Ga2BiSb in P-4m2, P-4m2 chemical order, 67% hetero-pairs
functional: DFT-r2SCAN
energy difference ΔE with respect to the P-4m2 arrangement having 17% dissimilar-atom pairs: 1.462 meV atom⁻¹